{"formula": "CaBi₂S₂F₄", "sg": "I4/mmm, no. 139", "xc": "r²SCAN", "band gap pressure coefficient [meV/GPa]": -5.2, "calculated band gap volume deformation potential [eV]": 0.51, "calculated V(∂Eg^dir/∂V) [eV]": 0.79, "incompressibility K [GPa]": 98.2}
{"formula": "Ba₂Mg₂As₂O", "sg": "C2/m, no. 12", "xc": "r²SCAN", "band gap pressure coefficient [meV/GPa]": -14.7, "calculated band gap volume deformation potential [eV]": 0.75, "calculated V(∂Eg^dir/∂V) [eV]": -0.02, "incompressibility K [GPa]": 50.9}
{"formula": "Cd₂SiS₄", "sg": "I4̄2m, no. 121", "xc": "r2SCAN+rVV10", "band gap pressure coefficient [meV/GPa]": 104, "calculated band gap volume deformation potential [eV]": -4.05, "calculated V(∂Eg^dir/∂V) [eV]": -2.16, "incompressibility K [GPa]": 38.9}
{"formula": "CoC₈O₄F₄·4H₂O", "sg": "P1̄, no. 2", "xc": "r2SCAN+U+rVV10", "band gap pressure coefficient [meV/GPa]": -175, "calculated band gap volume deformation potential [eV]": 3.99, "calculated V(∂Eg^dir/∂V) [eV]": 4.41, "d(log moment)/d(log volume)": -0.01, "incompressibility K [GPa]": 22.9}
{"formula": "BiCuMo₂O₈", "sg": "P1, no. 1", "xc": "r²SCAN", "band gap pressure coefficient [meV/GPa]": -34.0, "calculated band gap volume deformation potential [eV]": 2.57, "calculated V(∂Eg^dir/∂V) [eV]": 1.57, "incompressibility K [GPa]": 75.4}
{"formula": "cubic perovskite potassium manganese chloride", "xc": "r2SCAN+U", "band gap pressure coefficient [meV/GPa]": -14.2, "calculated band gap volume deformation potential [eV]": 0.51, "calculated V(∂Eg^dir/∂V) [eV]": 0.28, "d(log moment)/d(log volume)": 0.12, "incompressibility K [GPa]": 36.2}
{"formula": "ZnMn₂F₆", "sg": "P4₂/mnm, no. 136", "xc": "r2SCAN+U", "band gap pressure coefficient [meV/GPa]": -13.9, "calculated band gap volume deformation potential [eV]": 1.40, "calculated V(∂Eg^dir/∂V) [eV]": 1.23, "d(log moment)/d(log volume)": 0.06, "incompressibility K [GPa]": 101}
{"formula": "SrLa₂ZnO₅", "sg": "I4/mcm, no. 140", "xc": "r²SCAN", "band gap pressure coefficient [meV/GPa]": -9.3, "calculated band gap volume deformation potential [eV]": 1.06, "calculated V(∂Eg^dir/∂V) [eV]": 0.26, "incompressibility K [GPa]": 114}
{"formula": "LiCaP₃O₉", "sg": "P1̄, no. 2", "xc": "r²SCAN", "band gap pressure coefficient [meV/GPa]": 63.2, "calculated band gap volume deformation potential [eV]": -3.16, "calculated V(∂Eg^dir/∂V) [eV]": -3.55, "incompressibility K [GPa]": 50.0}
{"formula": "cesium nonachlorodibismuthate", "sg": "P3̄m1, no. 164", "xc": "r2SCAN+rVV10", "band gap pressure coefficient [meV/GPa]": -101, "calculated band gap volume deformation potential [eV]": 1.60, "calculated V(∂Eg^dir/∂V) [eV]": 1.60, "incompressibility K [GPa]": 15.8}
{"formula": "MgCN2", "sg": "Pnma", "xc": "r²SCAN", "band gap pressure coefficient [meV/GPa]": 2.8, "calculated band gap volume deformation potential [eV]": -0.25, "calculated V(∂Eg^dir/∂V) [eV]": -0.16, "incompressibility K [GPa]": 89.3}
{"formula": "Cs2NaAl3F12", "sg": "R-3m", "xc": "r²SCAN", "band gap pressure coefficient [meV/GPa]": 117, "calculated band gap volume deformation potential [eV]": -6.10, "calculated V(∂Eg^dir/∂V) [eV]": -6.37, "incompressibility K [GPa]": 52.2}
{"formula": "Ca₂MnGeO₆", "sg": "P2₁/c, no. 14", "xc": "r2SCAN+U", "band gap pressure coefficient [meV/GPa]": 31.5, "calculated band gap volume deformation potential [eV]": -6.13, "calculated V(∂Eg^dir/∂V) [eV]": -6.06, "d(log moment)/d(log volume)": 0.56, "incompressibility K [GPa]": 194}
{"formula": "WP₄O₁₃", "sg": "P1̄, no. 2", "xc": "r2SCAN+rVV10", "band gap pressure coefficient [meV/GPa]": -27.3, "calculated band gap volume deformation potential [eV]": 0.63, "calculated V(∂Eg^dir/∂V) [eV]": 0.61, "incompressibility K [GPa]": 22.9}
{"formula": "YInTeSe", "sg": "R3m, no. 160", "xc": "r2SCAN+rVV10", "band gap pressure coefficient [meV/GPa]": -208, "calculated band gap volume deformation potential [eV]": 6.65, "calculated V(∂Eg^dir/∂V) [eV]": 4.35, "incompressibility K [GPa]": 32.0}
{"formula": "β-NaFeO2-type zinc germanium nitride", "xc": "r²SCAN", "band gap pressure coefficient [meV/GPa]": 32.6, "calculated band gap volume deformation potential [eV]": -6.06, "calculated V(∂Eg^dir/∂V) [eV]": -6.06, "incompressibility K [GPa]": 186}
{"formula": "Sr₂LaV₃O₉", "sg": "C2/m, no. 12", "xc": "r2SCAN+U", "band gap pressure coefficient [meV/GPa]": -17.8, "calculated band gap volume deformation potential [eV]": 3.30, "calculated V(∂Eg^dir/∂V) [eV]": 2.97, "d(log moment)/d(log volume)": 0.37, "incompressibility K [GPa]": 185}
{"formula": "cuspidine-type Gd₄Ga₂O₉", "xc": "r²SCAN", "band gap pressure coefficient [meV/GPa]": 28.8, "calculated band gap volume deformation potential [eV]": -3.37, "calculated V(∂Eg^dir/∂V) [eV]": -3.37, "d(log moment)/d(log volume)": 0.01, "incompressibility K [GPa]": 117}
{"formula": "SrYAgS₃", "sg": "P2₁/m, no. 11", "xc": "r²SCAN", "band gap pressure coefficient [meV/GPa]": -37.5, "calculated band gap volume deformation potential [eV]": 2.02, "calculated V(∂Eg^dir/∂V) [eV]": 1.82, "incompressibility K [GPa]": 53.9}
{"formula": "Ba₂InCrTe₅", "sg": "Cmc2₁, no. 36", "xc": "r2SCAN+rVV10", "band gap pressure coefficient [meV/GPa]": 32.6, "calculated band gap volume deformation potential [eV]": -1.03, "calculated V(∂Eg^dir/∂V) [eV]": -0.69, "d(log moment)/d(log volume)": 0.36, "incompressibility K [GPa]": 31.6}
{"formula": "SrZnO2", "sg": "I-42d", "xc": "r²SCAN", "band gap pressure coefficient [meV/GPa]": 33.4, "calculated band gap volume deformation potential [eV]": -2.60, "calculated V(∂Eg^dir/∂V) [eV]": -2.60, "incompressibility K [GPa]": 77.9}
{"formula": "C10H22", "sg": "P-1", "xc": "r2SCAN+rVV10", "band gap pressure coefficient [meV/GPa]": 191, "calculated band gap volume deformation potential [eV]": -1.80, "incompressibility K [GPa]": 9.4}
{"formula": "La2CoRuO6", "sg": "P21/c", "xc": "r2SCAN+U", "band gap pressure coefficient [meV/GPa]": -11.1, "calculated band gap volume deformation potential [eV]": 1.83, "calculated V(∂Eg^dir/∂V) [eV]": 1.85, "d(log moment)/d(log volume)": 0.14, "incompressibility K [GPa]": 165}
{"formula": "Mn₂O(PO₄)", "sg": "C2/c, no. 15", "xc": "r2SCAN+U", "band gap pressure coefficient [meV/GPa]": -9.4, "calculated band gap volume deformation potential [eV]": 1.23, "d(log moment)/d(log volume)": 0.20, "incompressibility K [GPa]": 131}